First-principles data

Crystal  Space group  Functional  Result
Bi₃SbSe₃  P2₁/m, monoclinic  r2SCAN+rVV10  states at Fermi level with spin-orbit coupling 0.01 per eV per atom
Tl4AgPu3S8  R-3m  r2SCAN+rVV10  states at Fermi level with spin-orbit coupling 0.71 per eV per atom
Hf2Pt2In  P4/mbm  DFT-r2SCAN  states at Fermi level with spin-orbit coupling 0.39 per eV per atom
HfFe₂P₂ (hafnium iron phosphide)  I4/mmm, tetragonal  DFT-r2SCAN  states at Fermi level with spin-orbit coupling 0.39 per eV per atom; cohesive energy with spin-orbit coupling 5.12 eV/atom
Ta₂Pd₉Sn intermetallic  P4/mmm, tetragonal  DFT-r2SCAN  states at Fermi level with spin-orbit coupling 0.55 per eV per atom
MgIr2Ge  P4/mmm  DFT-r2SCAN  states at Fermi level with spin-orbit coupling 0.31 per eV per atom
BaRhIn₃Sn intermetallic  Pmma, orthorhombic  DFT-r2SCAN  states at Fermi level with spin-orbit coupling 0.31 per eV per atom
Sr₂PdPtN (strontium palladium platinum nitride)  P4/mmm, tetragonal  DFT-r2SCAN  states at Fermi level with spin-orbit coupling 0.27 per eV per atom
VPd12Sb3  P4/mmm  DFT-r2SCAN  states at Fermi level with spin-orbit coupling 0.35 per eV per atom
LiIr5Be6  Immm  DFT-r2SCAN  states at Fermi level with spin-orbit coupling 0.34 per eV per atom; cohesive energy with spin-orbit coupling 5.22 eV/atom
La2Mg4FePt  Amm2  DFT-r2SCAN  states at Fermi level with spin-orbit coupling 0.50 per eV per atom; cohesive energy with spin-orbit coupling 3.35 eV/atom
Ag2ICl2  Immm  r2SCAN+rVV10  states at Fermi level with spin-orbit coupling 0.40 per eV per atom